Q: What does r2SCAN give for Mg₂PtAg in P4/mmm, No. 123?
A: The field gradient Vzz (Mg) is 0.04 ×10²¹ V/m², the field gradient Vzz (Ag) is 2.09 ×10²¹ V/m² and the field gradient's asymmetry (Ag) is 0.00.

Task: estimate the r2SCAN+rVV10 result for Sc₂BrCl₃ in C2/m, No. 12.
Answer: field gradient Vzz (Br) 4.41 ×10²¹ V/m², field gradient's asymmetry (Br) 0.34, quadrupole coupling size (Br) 32.9 MHz and highest NQR line (Br) 16.8 MHz

Task: estimate the r2SCAN result for Na2Cu(AsO4)(CO3) in P21/m.
Answer: field gradient Vzz (Na) 1.14 ×10²¹ V/m², field gradient's asymmetry (Na) 0.82, quadrupole coupling size (Na) 2.86 MHz, highest NQR line (Na) 1.58 MHz, field gradient Vzz (Cu) 3.30 ×10²¹ V/m² and field gradient's asymmetry (Cu) 0.60

Task: estimate the r2SCAN result for Sr3Ir4Sn4 in I-43m.
Answer: field gradient Vzz (Sr) -13.6 ×10²¹ V/m², field gradient's asymmetry (Sr) 0.00, quadrupole coupling size (Sr) 100 MHz, highest NQR line (Sr) 16.7 MHz, field gradient Vzz (Sn) -20.8 ×10²¹ V/m² and field gradient's asymmetry (Sn) 0.00